{"formula": "Cu4ZnFeGe2S8", "sg": "Amm2", "xc": "r2SCAN meta-GGA", "shear modulus μ [GPa]": 35.9, "Young's modulus [GPa]": 94.1, "Poisson's coefficient ν": 0.31, "volumetric mass density [g/cm^3]": 4.37, "inverse volume compressibility [GPa]": 83.0, "universal anisotropy index A^U": 0.92}
{"formula": "Mn₈Sn₅", "sg": "#62", "xc": "r2SCAN meta-GGA", "shear modulus μ [GPa]": 44, "Young's modulus [GPa]": 107}
{"formula": "Ba₃Sr₂Au₂", "sg": "#12", "xc": "r2SCAN meta-GGA", "shear modulus μ [GPa]": 9.6, "Young's modulus [GPa]": 24.0, "Poisson's coefficient ν": 0.25, "volumetric mass density [g/cm^3]": 5.29, "inverse volume compressibility [GPa]": 16.1, "universal anisotropy index A^U": 0.30}
{"formula": "Tl₃W₂Cl₉", "sg": "#194", "xc": "r²SCAN+U+rVV10", "shear modulus μ [GPa]": 5.5, "Young's modulus [GPa]": 15.2, "Poisson's coefficient ν": 0.39, "volumetric mass density [g/cm^3]": 5.91, "inverse volume compressibility [GPa]": 22.3, "universal anisotropy index A^U": 8.5}
{"formula": "MgGeN₂", "sg": "#122", "xc": "r2SCAN meta-GGA", "shear modulus μ [GPa]": 87.1, "Young's modulus [GPa]": 222, "Poisson's coefficient ν": 0.27, "volumetric mass density [g/cm^3]": 4.43, "inverse volume compressibility [GPa]": 163, "universal anisotropy index A^U": 2.0, "observed": "MgGeN2 (Pna21): density = 4.41 g/cm³ (X-ray density, X-ray powder diffraction)"}
{"formula": "Rh₂Pt₂Cu", "sg": "#12", "xc": "r2SCAN meta-GGA", "shear modulus μ [GPa]": 96.0, "Young's modulus [GPa]": 256, "Poisson's coefficient ν": 0.33, "volumetric mass density [g/cm^3]": 15.7, "inverse volume compressibility [GPa]": 253, "universal anisotropy index A^U": 0.39}
{"formula": "HgBe3I4Br4", "sg": "Cc", "xc": "r2SCAN meta-GGA", "shear modulus μ [GPa]": 1, "Young's modulus [GPa]": 3}
{"formula": "YPt₂GaAl", "sg": "#119", "xc": "r2SCAN meta-GGA", "shear modulus μ [GPa]": 18.0, "Young's modulus [GPa]": 51.8, "Poisson's coefficient ν": 0.44, "volumetric mass density [g/cm^3]": 10.3, "inverse volume compressibility [GPa]": 134, "universal anisotropy index A^U": 14}
{"formula": "Sr₃MgSb₂O₉", "sg": "#164", "xc": "r2SCAN meta-GGA", "shear modulus μ [GPa]": 96, "Young's modulus [GPa]": 236}
{"formula": "MgCoRh₂C", "sg": "#123", "xc": "r2SCAN meta-GGA", "shear modulus μ [GPa]": 97.6, "Young's modulus [GPa]": 251, "Poisson's coefficient ν": 0.29, "volumetric mass density [g/cm^3]": 8.06, "inverse volume compressibility [GPa]": 195, "universal anisotropy index A^U": 0.35}
{"formula": "DyRh₃C", "sg": "#221", "xc": "r2SCAN meta-GGA", "shear modulus μ [GPa]": 83.3, "Young's modulus [GPa]": 222, "Poisson's coefficient ν": 0.33, "volumetric mass density [g/cm^3]": 11.3, "inverse volume compressibility [GPa]": 216, "universal anisotropy index A^U": 0.01}
{"formula": "La₂NiGa", "sg": "#11", "xc": "r2SCAN meta-GGA", "shear modulus μ [GPa]": 17.3, "Young's modulus [GPa]": 47.3, "Poisson's coefficient ν": 0.36, "volumetric mass density [g/cm^3]": 6.74, "inverse volume compressibility [GPa]": 56.6, "universal anisotropy index A^U": 0.98}
{"formula": "NaSrYH₆", "sg": "#143", "xc": "r2SCAN meta-GGA", "shear modulus μ [GPa]": 32.7, "Young's modulus [GPa]": 77.6, "Poisson's coefficient ν": 0.19, "volumetric mass density [g/cm^3]": 3.03, "inverse volume compressibility [GPa]": 41.4, "universal anisotropy index A^U": 0.08}
{"formula": "BaCrSe₂F", "sg": "#11", "xc": "r2SCAN meta-GGA", "shear modulus μ [GPa]": 28.1, "Young's modulus [GPa]": 72.1, "Poisson's coefficient ν": 0.28, "volumetric mass density [g/cm^3]": 5.28, "inverse volume compressibility [GPa]": 53.7, "universal anisotropy index A^U": 0.43}
{"formula": "Ti₃AsN", "sg": "#63", "xc": "r2SCAN meta-GGA", "shear modulus μ [GPa]": 103, "Young's modulus [GPa]": 262}
{"formula": "LaMoN₃", "sg": "#161", "xc": "r2SCAN meta-GGA", "shear modulus μ [GPa]": 48.7, "Young's modulus [GPa]": 132, "Poisson's coefficient ν": 0.35, "volumetric mass density [g/cm^3]": 7.00, "inverse volume compressibility [GPa]": 147, "universal anisotropy index A^U": 4.7}